Simulation summary

Within r2SCAN, InAu<sub>2</sub>Ca (P6<sub>3</sub>/mmc, no. 194) is found to have an average QTAIM atomic volume of Ca of 13.4 Å^3, an average QTAIM atomic volume of Au of 26.7 Å^3 and an average QTAIM atomic volume of In of 22.1 Å^3.
Within r²SCAN+rVV10, Ce<sub>2</sub>Rb<sub>2</sub>Se<sub>5</sub> (Cmce, no. 64) is found to have an average QTAIM atomic volume of Rb of 28.4 Å^3, an average QTAIM atomic volume of Ce of 19.2 Å^3 and an average QTAIM atomic volume of Se of 34.0 Å^3.
TiMg<sub>2</sub>Sc<sub>2</sub> (I4/mmm, no. 139) was studied in r2SCAN, where its average QTAIM atomic volume of Sc equals 16.4 Å^3, its average QTAIM atomic volume of Mg equals 24.6 Å^3 and its average QTAIM atomic volume of Ti equals 29.8 Å^3.
Hg5O4Br2 (Ibam) was studied in r2SCAN, where its average QTAIM atomic volume of Hg equals 21.5 Å^3, its average QTAIM atomic volume of O equals 12.9 Å^3 and its average QTAIM atomic volume of Br equals 30.4 Å^3.
Within r²SCAN+rVV10, InSb<sub>2</sub>Se<sub>3</sub> (P-3m1, no. 164) is found to have an average QTAIM atomic volume of In of 17.9 Å^3, an average QTAIM atomic volume of Sb of 27.6 Å^3 and an average QTAIM atomic volume of Se of 30.7 Å^3.
NiNbTa (Fddd, no. 70) was studied in r2SCAN, where its average QTAIM atomic volume of Ta equals 16.7 Å^3, its average QTAIM atomic volume of Nb equals 15.6 Å^3 and its average QTAIM atomic volume of Ni equals 14.3 Å^3.
GaPt<sub>2</sub>Ti<sub>3</sub> (P4/mmm, no. 123) was studied in r2SCAN, where its average QTAIM atomic volume of Ti equals 10.5 Å^3, its average QTAIM atomic volume of Pt equals 21.0 Å^3 and its average QTAIM atomic volume of Ga equals 19.7 Å^3.
Mg6MnS8 (Fm-3m) was studied in r2SCAN, where its average QTAIM atomic volume of Mg equals 5.6 Å^3, its average QTAIM atomic volume of Mn equals 9.3 Å^3 and its average QTAIM atomic volume of S equals 28.9 Å^3.
Within r2SCAN, Mn3P (I-4) is found to have an average QTAIM atomic volume of Mn of 11.9 Å^3 and an average QTAIM atomic volume of P of 16.7 Å^3.
NdZn5 (P6/mmm) was studied in r2SCAN, where its average QTAIM atomic volume of Nd equals 20.9 Å^3 and its average QTAIM atomic volume of Zn equals 16.5 Å^3.
Within r²SCAN+rVV10, HgRbBrF<sub>2</sub> (P2<sub>1</sub>/m, no. 11) is found to have an average QTAIM atomic volume of Rb of 26.6 Å^3, an average QTAIM atomic volume of Hg of 21.4 Å^3, an average QTAIM atomic volume of Br of 37.2 Å^3 and an average QTAIM atomic volume of F of 15.2 Å^3.
Within r2SCAN, AlMnPt<sub>2</sub> (P4/mmm, no. 123) is found to have an average QTAIM atomic volume of Pt of 21.2 Å^3, an average QTAIM atomic volume of Mn of 9.9 Å^3 and an average QTAIM atomic volume of Al of 5.7 Å^3.
NpBe<sub>2</sub>I<sub>8</sub> (C2/m, no. 12) was studied in r²SCAN+rVV10, where its average QTAIM atomic volume of Be equals 2.7 Å^3, its average QTAIM atomic volume of Np equals 21.3 Å^3 and its average QTAIM atomic volume of I equals 48.6 Å^3.
Within r²SCAN+rVV10, Ag<sub>2</sub>GeTe<sub>4</sub> (I-42m, no. 121) is found to have an average QTAIM atomic volume of Ag of 24.1 Å^3, an average QTAIM atomic volume of Ge of 20.6 Å^3 and an average QTAIM atomic volume of Te of 35.7 Å^3.
InHfRu<sub>2</sub> (P4/mmm, no. 123) was studied in r2SCAN, where its average QTAIM atomic volume of Ru equals 19.3 Å^3, its average QTAIM atomic volume of Hf equals 12.5 Å^3 and its average QTAIM atomic volume of In equals 15.5 Å^3.
Within r2SCAN, VTi<sub>2</sub>Sb (Ama2, no. 40) is found to have an average QTAIM atomic volume of Ti of 12.8 Å^3, an average QTAIM atomic volume of V of 15.2 Å^3 and an average QTAIM atomic volume of Sb of 26.9 Å^3.
Al<sub>5</sub>Au<sub>3</sub>Sr<sub>2</sub> (Ibam, no. 72) was studied in r2SCAN, where its average QTAIM atomic volume of Sr equals 18.7 Å^3, its average QTAIM atomic volume of Au equals 35.0 Å^3 and its average QTAIM atomic volume of Al equals 14.0 Å^3.
Tl<sub>3</sub>Sr<sub>4</sub>Li (R-3m, no. 166) was studied in r2SCAN, where its average QTAIM atomic volume of Li equals 5.4 Å^3, its average QTAIM atomic volume of Sr equals 23.6 Å^3 and its average QTAIM atomic volume of Tl equals 57.7 Å^3.
Within r2SCAN, SnBaGe<sub>3</sub>O<sub>9</sub> (P-6c2, no. 188) is found to have an average QTAIM atomic volume of Ba of 27.2 Å^3, an average QTAIM atomic volume of Sn of 9.6 Å^3, an average QTAIM atomic volume of Ge of 8.0 Å^3 and an average QTAIM atomic volume of O of 16.4 Å^3.
Within r2SCAN, In<sub>16</sub>Fe<sub>3</sub>La<sub>4</sub> (P4/mmm, no. 123) is found to have an average QTAIM atomic volume of La of 23.8 Å^3, an average QTAIM atomic volume of Fe of 16.4 Å^3 and an average QTAIM atomic volume of In of 26.4 Å^3.
Within r2SCAN, Zn<sub>8</sub>Pt<sub>2</sub>Co (Immm, no. 71) is found to have an average QTAIM atomic volume of Co of 13.1 Å^3, an average QTAIM atomic volume of Pt of 20.6 Å^3 and an average QTAIM atomic volume of Zn of 12.5 Å^3.
Within r2SCAN, Ca2Rh3ZnGe4 (P-4m2) is found to have an average QTAIM atomic volume of Ca of 13.5 Å^3, an average QTAIM atomic volume of Rh of 21.7 Å^3, an average QTAIM atomic volume of Zn of 15.1 Å^3 and an average QTAIM atomic volume of Ge of 18.5 Å^3.
ZnNa<sub>2</sub>GeBr<sub>6</sub> (R3, no. 146) was studied in r²SCAN+rVV10, where its average QTAIM atomic volume of Na equals 9.6 Å^3, its average QTAIM atomic volume of Zn equals 16.6 Å^3, its average QTAIM atomic volume of Ge equals 19.6 Å^3 and its average QTAIM atomic volume of Br equals 39.8 Å^3.
Within r2SCAN, Ga<sub>3</sub>Mg (Pmm2, no. 25) is found to have an average QTAIM atomic volume of Mg of 6.5 Å^3 and an average QTAIM atomic volume of Ga of 22.2 Å^3.